Simulation summary

* Se_As substitutional defect at the interface between Ag(110) and GaAs(110), 2D concentration of 2.2×10¹⁴ atoms per cm²: HSE06 (remark: a lone dopant may differ; an idealized interface; the same calculation in r2SCAN failed its lab check on Si and Ge) n-type SBH modulation by the interfacial dopant, relative to the undoped contact -0.02 eV
* Se substituting for Si at the C49-TiSi₂(021)/Si(110) interface, 2D concentration of 0.6×10¹⁴ atoms per cm²: r²SCAN (remark: another sort of site lies lower; an idealized interface; this method failed its lab check) n-type SBH modulation by the interfacial dopant, relative to the undoped contact -0.11 eV